Computed values

Task: estimate the PET-MAD-S 1.6 (machine-learned potential) result for β-Sn (space group I41/amd) (at 3 GPa).
Answer: lowest optical phonon frequency at Γ (imaginary shown as negative) 40.20 cm-1

Task: estimate the MACE-MPA-0 (machine-learned potential) result for Sr4Sb2O (space group I4/mmm) (on the lattice of Sr4As2O).
Answer: lowest optical phonon frequency at Γ (imaginary shown as negative) 69.95 cm-1

Task: estimate the PET-MAD-S 1.6 (machine-learned potential) result for NbW₂ (space group I4/mmm).
Answer: lowest optical phonon frequency at Γ (imaginary shown as negative) 137.9 cm-1

Q: What does PET-OMat-S (machine-learned potential) give for ordered In₀.₅Sc₀.₅N (space group P3m1)?
A: The lowest optical phonon frequency at Γ (imaginary shown as negative) is 121.3 cm-1, the directionally averaged lattice thermal conductivity κL at 300 K is 59.75 W m-1 K-1, the basal-plane (⊥ c) lattice thermal conductivity at T = 300 K is 67.35 W m-1 K-1, the c-axis phonon thermal conductivity κph at T = 300 K is 44.55 W m-1 K-1 and the directionally averaged lattice thermal conductivity at 300 K without isotope scattering is 60.03 W m-1 K-1.